Calculated properties

| crystal | space group | theory | optimally tuned α_SR [%] | position variance ⟨r²⟩ − ⟨r⟩² of the tuning Wannier function [Å²] |
|---|---|---|---|---|
| TcAs₄ | Cc | an optimally tuned hybrid (PBE-based) | 3.1 | 3.13 |